Simulation summary

| crystal | space group | experimental value | theory | result |
|---|---|---|---|---|
| Sr₄Fe₄O₁₁ | Cmmm, orthorhombic | - | r2SCAN+U | D_calc 5.31 g/cm³; Fermi-level density of states 0.099 per eV per atom |
| NaVWCl6 | P312 | - | r2SCAN+U | D_calc 3.62 g/cm³; signed distance to the hull of all other phases (positive above) -5 meV/atom |
| ThO₂ | Pnma, orthorhombic | ThO2 (Fm-3m): cohesive energy 8.022 eV per atom (heats of formation); ThO2 (fluorite, Fm-3m): density 10 g/cm³ (theoretical density) | r²SCAN | D_calc 10.64 g/cm³; signed distance to the hull of all other phases (positive above) 134 meV/atom; cohesive energy 7.93 eV per atom |
| ThScSb | I4/mmm, tetragonal | - | r2SCAN+rVV10 | D_calc 8.12 g/cm³; cohesive energy 5.28 eV per atom; Fermi-level density of states 0.79 per eV per atom |
| Mn₃FeCo₂As₃ | Amm2, orthorhombic | - | r²SCAN | D_calc 7.86 g/cm³; cohesive energy 3.86 eV per atom; Fermi-level density of states 0.541 per eV per atom |
| epsilon1-Cu₃Ge | - | - | GGA-PBE | D_calc 8.48 g/cm³; signed distance to the hull of all other phases (positive above) -3 meV/atom; cohesive energy 3.58 eV per atom; Fermi-level density of states 0.28 per eV per atom |
| rhombohedral LaFeO3 | R-3c | LaFeO3 (orthorhombic, Pnma): density 6.63 g/cm³ | r2SCAN+U | D_calc 6.63 g/cm³; signed distance to the hull of all other phases (positive above) 6 meV/atom |
| NaInPb2 | P4/mmm | - | r²SCAN | D_calc 8.21 g/cm³; cohesive energy 2.43 eV per atom; Fermi-level density of states 0.40 per eV per atom |
| CaPd₅Ge₃ | Cmcm, orthorhombic | - | r²SCAN | D_calc 8.10 g/cm³; cohesive energy 4.39 eV per atom; Fermi-level density of states 0.40 per eV per atom |
| vacancy-ordered double perovskite Cs₂TeCl₆ | Fm-3m, cubic | density 3.51 g/cm³ (cubic) | GGA-PBE | D_calc 3.15 g/cm³; signed distance to the hull of all other phases (positive above) -107 meV/atom; cohesive energy 2.75 eV per atom |
| Y2Ag2Au | I4/mmm | - | r²SCAN | D_calc 8.93 g/cm³; signed distance to the hull of all other phases (positive above) 36 meV/atom; cohesive energy 4.02 eV per atom; Fermi-level density of states 0.54 per eV per atom |
| ScH₂(BH₄) | Pban, orthorhombic | - | r²SCAN | D_calc 1.79 g/cm³; signed distance to the hull of all other phases (positive above) 38 meV/atom; cohesive energy 3.37 eV per atom; Fermi-level density of states 0.02 per eV per atom |
| KTiS₂ | P6₃/mmc, hexagonal | - | r²SCAN | D_calc 2.99 g/cm³; cohesive energy 4.45 eV per atom; Fermi-level density of states 0.29 per eV per atom |
| Na2BeSnS4 | I-42m | - | r2SCAN+rVV10 | D_calc 3.19 g/cm³; signed distance to the hull of all other phases (positive above) 106 meV/atom; cohesive energy 3.73 eV per atom |
| As2SeS | Pc | - | rev-vdW-DF2 | D_calc 4.22 g/cm³ |
| CoO₂ | C2/m, monoclinic | - | r²SCAN | D_calc 4.93 g/cm³; cohesive energy 4.47 eV per atom |
| BaEuSc₂O₅ | P4/mmm, tetragonal | - | GGA-PBE | D_calc 5.72 g/cm³; signed distance to the hull of all other phases (positive above) 15 meV/atom; cohesive energy 6.25 eV per atom; Fermi-level density of states 0.47 per eV per atom |
| BeO | I4/m, tetragonal | BeO (P63mc): density 3000 kg/m³ (300 K), cohesive energy 6.09 eV per atom | r²SCAN | D_calc 2.61 g/cm³; cohesive energy 6.19 eV per atom |
| Na₂HgSnS₄ | Pc, monoclinic | - | r2SCAN+rVV10 | D_calc 3.83 g/cm³; cohesive energy 3.13 eV per atom |
| As₂Te₃ | Cm, monoclinic | As2Te3 (C2/m): cohesive energy 2.64 eV per atom (heats of formation); As2Te3 (monoclinic, C2/m): density 6.25 g/cm³ | r2SCAN+rVV10 | D_calc 5.82 g/cm³; signed distance to the hull of all other phases (positive above) 50 meV/atom; cohesive energy 2.67 eV per atom |
| K₄MnPd₃F₁₂ | P-1, triclinic | - | HSE | D_calc 4.08 g/cm³ |
| LiFe3O4 | P1 | - | r2SCAN+U | D_calc 5.13 g/cm³; signed distance to the hull of all other phases (positive above) 22 meV/atom |
| BaPdBi | P213 | - | r²SCAN | D_calc 7.76 g/cm³; signed distance to the hull of all other phases (positive above) 62 meV/atom; cohesive energy 3.60 eV per atom; Fermi-level density of states 0.22 per eV per atom |
| VO₂F | Pmmn, orthorhombic | - | r2SCAN+rVV10 | D_calc 3.29 g/cm³; signed distance to the hull of all other phases (positive above) 77 meV/atom; cohesive energy 5.47 eV per atom |
| PbLu2Se4 | Cmmm | PbLu2Se4 (orthorhombic, Pnma): density 7.8206 g/cm³ (calculated from X-ray cell) | r2SCAN+rVV10 | D_calc 7.85 g/cm³; cohesive energy 4.78 eV per atom; Fermi-level density of states 0.119 per eV per atom |
| LuHfN₂Cl | P3m1, trigonal | - | r2SCAN+rVV10 | D_calc 8.51 g/cm³; signed distance to the hull of all other phases (positive above) 44 meV/atom; cohesive energy 6.57 eV per atom |
| LuPt₂Cu | Fm-3m, cubic | - | GGA-PBE | D_calc 15.33 g/cm³; signed distance to the hull of all other phases (positive above) 129 meV/atom; cohesive energy 5.40 eV per atom; Fermi-level density of states 0.54 per eV per atom |
| Fe₆SiP₂ | P-62m, hexagonal | - | GGA-PBE | D_calc 6.89 g/cm³; signed distance to the hull of all other phases (positive above) 62 meV/atom; cohesive energy 4.94 eV per atom; Fermi-level density of states 1.12 per eV per atom |
| RbHgBr₃ | Pnma, orthorhombic | - | r2SCAN+rVV10 | D_calc 5.26 g/cm³; signed distance to the hull of all other phases (positive above) 16 meV/atom; cohesive energy 2.34 eV per atom |
| PuZr₂Si₂Sb₂ | I4/mmm, tetragonal | - | GGA-PBE | D_calc 7.88 g/cm³; signed distance to the hull of all other phases (positive above) 120 meV/atom; cohesive energy 4.96 eV per atom; Fermi-level density of states 0.81 per eV per atom |
| Cd(OH)Br | P6₃mc, hexagonal | - | r2SCAN+rVV10 | D_calc 5.43 g/cm³; cohesive energy 3.16 eV per atom |
| NiSb₂ | Pnnm, orthorhombic | density 8 g/cm³ (nisbite, calculated from X-ray cell) | GGA-PBE | D_calc 7.73 g/cm³; signed distance to the hull of all other phases (positive above) -16 meV/atom; cohesive energy 3.58 eV per atom; Fermi-level density of states 0.46 per eV per atom |